{"compound": "ordered Ba₀.₅Ca₀.₅", "space_group": "Pmma", "method": "r²SCAN", "cell volume V [Å³]": 217.9, "number of atoms in the cell": 4}
{"compound": "rhombohedral LaGaO3", "space_group": "R-3c", "method": "HSE06", "conventional cell volume (hexagonal axes) [Å³]": 352.3, "number of formula units Z": 6}